triclinic C9H5N (space group P-1) by AK13 (remark: doubtful) -> hole eff. mass (directional harmonic avg.) 6.442 m_e
PbSnS2 (space group P21/m) by DFT (LDA) (remark: doubtful: it includes the strain energy of another functional's geometry) -> formation enthalpy -0.56 eV per atom
Zr2Ti2TeSSe6 (space group Pm), 1 + 1 superlattice by r2SCAN+D3(BJ) -> formation enthalpy -1.36 eV per atom
orthorhombic Zr2TiCu2In3 intermetallic (space group Amm2) by PET-OMat-S (machine-learned potential) -> K0 100 GPa
cubic calcium cadmium fluoride CaCd3F8 (space group Pm-3m) by DFT-r2SCAN -> energy above the ground-state hull 2 meV/atom, cohesive energy per atom 3.96 eV per atom, calculated density 5.57 g/cm^3
Ba3AlHO4 (space group Pnma) by DFT-r2SCAN -> Fröhlich α (electrons) 4.69, polaron binding energy for electrons 273 meV, electron polaron effective mass 6.5 m_e, Fröhlich α (holes) 6.87, average ħω_LO 54 meV
monoclinic Ag3Br2F6Pb (space group C2/m) by DFT-r2SCAN -> magnetization 0.044 T, spin polarization of the density of states at the Fermi level -52 %
hexagonal BaMg6Zn4 intermetallic (space group P-6m2), (10-10) surface by DFT-r2SCAN (remark: on the Ba side of (10−10), C next to Ba, H to Ba, Mg and Zn) -> final-state energy for CH4 dissociation onto adjacent sites (r2SCAN) 0.24 eV
tetragonal molybdenum indium silicide Mo6InSi (space group P4/mmm) by DFT-r2SCAN -> atomic volume 15.7 Å³ per atom
alpha-quartz GeO2 (space group P3121) by revTPSS -> theoretical minimum direct band gap 3.48 eV; vs experiment: band gap 6.6 eV (hexagonal, quartz type)
orthorhombic HfNb2Fe intermetallic (space group Cmcm) by DFT-r2SCAN -> electron occupation of the 5d subshell per hafnium atom 3.0, EF-referenced center of mass of the occupied Hf 5d partial DOS -1.99 eV, electron occupation of the 4d subshell per niobium atom 4.3, EF-referenced center of mass of the occupied Nb 4d partial DOS -2.13 eV, electron occupation of the 3d subshell per iron atom 6.9, EF-referenced center of mass of the occupied Fe 3d partial DOS -2.17 eV
rhombohedral protactinium neptunium oxide Pa2NpO7 (space group R-3m) by DFT-r2SCAN -> avg. Bader charge (Pa) 3.01 e, avg. Bader charge (Np) 2.55 e, avg. Bader charge (O) -1.22 e
orthorhombic La2Mg3In4 intermetallic (space group Cmce) by DFT-r2SCAN -> imaginary part of the interband dielectric function at 0.5 eV 70, imaginary part of the interband dielectric function at 0.75 eV 49, imaginary part of the interband dielectric function at 1 eV 45, imaginary part of the interband dielectric function at 1.25 eV 38, imaginary part of the interband dielectric function at 1.5 eV 31, imaginary part of the interband dielectric function at 2 eV 21
Co3Pd (space group P-6m2), on the lattice of Co3Ni by PBEsol+DMFT -> long-time d-shell moment in the paramagnet (maximum over sites) 0.775 Bohr magnetons, maximum short-time (τ = 0) d-shell moment 1.602 Bohr magnetons, m*/m_band 2.024
orthorhombic Y3Ru4Ga4 intermetallic (space group Immm) by DFT-r2SCAN -> electron occupation of the 4p subshell per gallium atom 2.1, EF-referenced center of mass of the occupied Ga 4p partial DOS -2.64 eV
tetragonal As2CuGa3Se2 (space group P-4m2), (114) surface, top layer As2CuGa3Se2, then As2CuGa3Se2 by DFT-r2SCAN -> directionally averaged tensile surface stress 0.5 N/m
trigonal Al3Ge2O14SbSr3 (space group P321) by DFT-r2SCAN -> percentage change in lattice constant a for a volume change of 1% 0.39, Δc/c (%) per 1% ΔV/V 0.23
takedaite (tricalcium diborate) by PBE0 -> magnetic moment per atom 0.00 μB per atom
LaCu2Zn (space group P63/mmc) by DFT-r2SCAN -> DOS(EF) 0.64 per eV per atom
Ge7Si25 (space group P1), (110) surface, ending in GeSi7 over 8 Si, from the bulk band edges by DFT-HSE06 -> surface EA 4.07 eV
WTeS/Mo0.25W0.75Se2 bilayer by HSE06 with r2SCAN's spin-orbit shift -> theoretical energy gap of Mo0.25W0.75Se2 1.74 eV, theoretical energy gap of WTeS 1.65 eV
triclinic CuEu2O14S2Te2 (space group P-1) by DFT-r2SCAN -> modulus of the Eu atomic spin moment with SO coupling 6.05 Bohr magnetons, modulus of the Cu atomic spin moment with SO coupling 0.51 Bohr magnetons, net spin magnetic moment including spin–orbit interaction 12.95 μB per formula unit
orthorhombic niobium nickel boride NbNiB2 (space group Pnma) by r2SCAN + spin-orbit coupling (remark: The undoped crystal's own electrons and holes change the coefficient by 10 μV/K or more up to 10²¹ per cm³ at 300 K, up to 10²¹ at 600 K and up to 10²¹ at 900 K, and the second set's often at heavier doping and lower temperature too. Those values, of which some even have their sign reversed, hang on the overlap, and on giving electrons and holes the same relaxation time. r2SCAN can close a real gap) -> c-axis electrical conductivity per relaxation time σ/τ of the undoped material at room temperature 77 ×10¹⁸ per Ω m s, c-axis electrical conductivity per relaxation time σ/τ of the undoped material at 600 K 86 ×10¹⁸ per Ω m s, c-axis electrical conductivity per relaxation time σ/τ of the undoped material at 900 K 97 ×10¹⁸ per Ω m s
Ca3Ga3N5 (space group P-1) by DFT-r2SCAN -> energy above the ground-state hull 35 meV/atom, cohesive energy per atom 4.36 eV per atom, calculated density 4.37 g/cm^3
orthorhombic Ag8Se6Si (space group Pmn2_1) by DFT-r2SCAN -> energy above the ground-state hull 0.0 meV/atom, cohesive energy per atom 3.10 eV per atom, calculated density 6.84 g/cm^3; vs experiment: Ag8Se6Si (phase not stated): density 7.06 g/cm³ (theoretical density from lattice parameters)
orthorhombic GeMg3P4Rb2 (space group C222), point defect S(P), substituted fraction x = 1/16 by SevenNet-0 (machine-learned potential) -> substitution energy E_sub -1.67 eV
NaAuZn2Sn (space group I4mm), on the lattice of SrAuZn2Sn by DFT-r2SCAN -> lowest zone-center optical phonon frequency (negative if imaginary) 22.53 cm^-1
Ag2CdGeTe2Se2 (space group Fmm2) by r2SCAN+rVV10 -> solar absorptance of an opaque sample 71 %, visible light transmittance of a 10 nm film 61 %, hyperbolic bandwidth 0.00 eV, average interband contribution to Im(ε) in the 800–2500 nm range 3.2
orthorhombic cadmium germanium nitride (CdGeN2) (space group Pna2_1), positive charge carriers (holes) by r2SCAN + spin-orbit coupling -> (S²σ/τ)_max at room temperature 36 ×10¹⁰ W/(m K² s), (S²σ/τ)_max at T = 600 K 54 ×10¹⁰ W/(m K² s), (S²σ/τ)_max at T = 900 K 56 ×10¹⁰ W/(m K² s)
amorphous Si4O5N2, Y on Si's site, mean over sites, Fermi level at the valence band's top, against hcp Y and Si by DFT-r2SCAN (remark: the same calculation in HSE06 failed its lab check in oxides; a learned potential made the glass) -> formation energy of the defect with charge 0 1.31 eV, formation energy of the defect with charge -1 2.20 eV
BaAgScSe3 (space group P21/m), Sc on Ba's site, in the growth that favours it most by r2SCAN+rVV10 with HSE06 band edges -> E_form (EF at midgap) 1.83 eV
C22H14Br2F4N6O2Zn (space group C2) by r2SCAN+rVV10 -> energy above the ground-state hull 294 meV/atom, cohesive energy per atom 5.09 eV per atom, calculated density 2.03 g/cm^3